Within PBE, TaInS2 in P63/mmc is found to have a unit-cell volume (Z = 2) of 172.7 Å³. Within HSEsol, LiGaSi in F-43m is found to have a unit-cell volume (12 atoms) of 197.4 Å³. tetradymite-type Sb2SeTe2 was studied in r²SCAN+D3(BJ), where its unit-cell volume (hexagonal axes) equals 462.2 Å³ and its number of atoms in the cell equals 15. K2AgAuS2 in C2/m was studied in LDA, where its unit-cell volume (Z = 2) equals 291.2 Å³. Within r²SCAN+rVV10, Cu16Cd7CoSn8Te16S16 in Fmm2 is found to have a unit-cell volume of 6346 Å³ and a number of formula units Z of 4. Within optB88-vdW, rocksalt PbTe is found to have a unit-cell volume of 281.4 Å³ and a number of formula units Z of 4. NaCl-type HfC was studied in r²SCAN, where its unit-cell volume equals 99.50 Å³, its number of formula units Z equals 4 and its volume per atom equals 12.44 Å³. Within r²SCAN, U3Rh4Ge4 in Immm is found to have a unit-cell volume (Z = 2) of 415.6 Å³ and a volume per atom of 18.89 Å³. zincblende MnAs was studied in r²SCAN, where its unit-cell volume equals 187.3 Å³ and its number of atoms in the cell equals 8. Within r²SCAN, Nb2V4C3P3 in C2/c is found to have a unit-cell volume of 573.1 Å³, a number of atoms in the cell of 48 and a volume per atom of 11.94 Å³. Within HSE03+SOC, CoCuSn2 in P-3m1 is found to have a unit-cell volume of 70.53 Å³ and a number of atoms in the cell of 4. Li4CuNBr2 in Immm was studied in PET-OMAD-S (machine-learned potential), where its unit-cell volume (16 atoms) equals 271.4 Å³. Within r²SCAN, Ca3CuRhO6 in C2/c is found to have a unit-cell volume (44 atoms) of 532.0 Å³. Ca4GeTeSe4 in I4/m was studied in r²SCAN, where its unit-cell volume equals 535.0 Å³ and its number of formula units Z equals 2. Within HSEsol, V3N in P6_322 is found to have a unit-cell volume of 87.36 Å³ and a number of formula units Z of 2. Within r²SCANh, YCu2 in Imma is found to have a unit-cell volume of 213.0 Å³ and a number of atoms in the cell of 12. AuAlAsCl in R3m was studied in PBE, where its unit-cell volume (hexagonal axes) equals 311.2 Å³ and its number of atoms in the cell equals 12. Within PET-OMat-S (machine-learned potential), TaTiIr10 in Pmmm is found to have a unit-cell volume (12 atoms) of 177.4 Å³ and a volume per atom of 14.79 Å³. Within LDA, Ga4AlN4As in Imm2 is found to have a unit-cell volume (Z = 2) of 255.8 Å³ and a volume per atom of 12.79 Å³. NbRuNiAl in I-4m2 was studied in PBEsol, where its unit-cell volume (Z = 2) equals 110.5 Å³ and its volume per atom equals 13.81 Å³. Within HSE06, Mg4PdIn in I422 is found to have a unit-cell volume (12 atoms) of 253.3 Å³. Within HSEsol, NiSbTe in Pmn2_1 is found to have a unit-cell volume (Z = 2) of 125.9 Å³. TlHf5N4 in R-3m was studied in r²SCAN, where its unit-cell volume (hexagonal axes, 30 atoms) equals 410.7 Å³. CuAlSnSe4 in Imma was studied in r²SCAN, where its unit-cell volume (Z = 4) equals 624.9 Å³ and its volume per atom equals 22.32 Å³.